r2SCAN+rVV10 gives InSbTe2 (space group P21/m) a layer thickness between outermost atomic planes of 9.33 Å, a layer strain upon isolation from the bulk of 0.0 %, an interlayer spacing in the crystal of 12.61 Å and a min. interlayer contact length of 3.94 Å.
r2SCAN+rVV10 predicts that ZrTe5 (space group Cm) has a layer thickness between outermost atomic planes of 4.08 Å, an interlayer spacing in the crystal of 7.07 Å and a min. interlayer contact length of 4.01 Å.
r2SCAN+rVV10 gives InSe (space group R3m, no. 160) a layer thickness between outermost atomic planes of 5.34 Å, a layer strain upon isolation from the bulk of -0.3 %, an interlayer spacing in the crystal of 8.42 Å and a min. interlayer contact length of 3.87 Å.
r2SCAN+U+rVV10 gives Mg2VBr6 (space group P-31m) a layer thickness between outermost atomic planes of 3.00 Å, a layer strain upon isolation from the bulk of 0.0 %, an interlayer spacing in the crystal of 6.24 Å and a min. interlayer contact length of 3.92 Å.
r2SCAN+rVV10 gives LiBH4·H2O (space group P21/c) a layer thickness between outermost atomic planes of 3.96 Å, an interlayer spacing in the crystal of 5.39 Å and a min. interlayer contact length of 1.88 Å.
r2SCAN+rVV10 gives NiPSe3 (space group C2/m, no. 12) a layer thickness between outermost atomic planes of 3.18 Å, a layer strain upon isolation from the bulk of 0.0 %, an interlayer spacing in the crystal of 6.59 Å and a min. interlayer contact length of 3.91 Å.
r2SCAN+rVV10 predicts that Sr2IrGe (space group R3m) has a layer thickness between outermost atomic planes of 3.87 Å, a layer strain upon isolation from the bulk of 1.8 %, an interlayer spacing in the crystal of 8.22 Å and a min. interlayer contact length of 4.77 Å.
r2SCAN+rVV10 predicts that YBrCl2 (space group C2/m) has a layer thickness between outermost atomic planes of 3.21 Å, a layer strain upon isolation from the bulk of 0.0 %, an interlayer spacing in the crystal of 6.04 Å and a min. interlayer contact length of 3.71 Å.